DFT results

- C7H4N2O2S2 (space group P2_1/c): r2SCAN+rVV10 energy above hull 376 meV/atom, cohesive energy 5.02 eV/atom, density 1.79 g/cm³
- BaMg2Bi2(0001) on In6WO12(0001): r2SCAN+rVV10 work of separation 1.05 J/m², shortest distance across 1.95 Å, interface dipole -0.99 eV
- K3Bi2PuTe6 (space group C2/m): r2SCAN+rVV10 energy of formation -0.97 eV per atom
- Y5Co2O12 (space group P1): r2SCAN+U density 5.30 g/cm³
- NiPaIrO6 (space group P4_2nm): r2SCAN+U electron mass (in the ab plane) 4.2 m_e
- Ca2B6O11 (space group P2_1/c), nitrogen incorporated on the oxygen sublattice, atomic position 4e: 0.11, 0.64, 0.03: r2SCAN with HSE06 band edges zero phonon line (electron capture at charge 0) 5.12 eV, relaxation energy (electron capture at charge 0) 1.34 eV, mean phonon energy (electron capture at charge 0) 111 meV, lower bound on the Huang Rhys factor (electron capture at charge 0) 12.0, classical barrier to nonradiative capture (electron capture at charge 0) 2.68 eV, emission peak if radiative (electron capture at charge 0) 3.78 eV
- Cs2SrMgF6 (space group P4/mmm): r2SCAN+SOC valence spin splitting 0.00 meV, valence spin splitting coefficient α 0.00 eV Å, conduction spin splitting 0.00 meV, conduction spin splitting coefficient α 0.00 eV Å
- bromoform (CHBr3) (space group P6_3): SevenNet-l3i5+D3(BJ) (machine-learned potential) volume 23.9 Å³ per atom
- Pd2CoSi (space group Pnma): DFT-r2SCAN density 9.07 g/cm³, energy above competing phases 174 meV/atom, cohesive energy 4.74 eV/atom, states at Fermi level 0.35 per eV per atom
- Cu3TiBr2F6 (space group C2/m): DFT-HSE06 sizes of the largest moments within atomic spheres (Cu) 0.85 μB
- Fe3Pd4Cu (space group P4/mmm): DFT-r2SCAN unscreened plasma energy of free electrons 6.32 eV, least unscreened plasma energy over polarisations 5.85 eV, plasmonic quality −ε1/ε2 at 633 nm 0.27, sunlight absorbed by an opaque piece 34 %, daylight through a 10 nm film 20 %, width of hyperbolic range 0.00 eV
- Ni7Pt (space group Fm-3m): DFT-r2SCAN states at the Fermi level 1.11 per eV per atom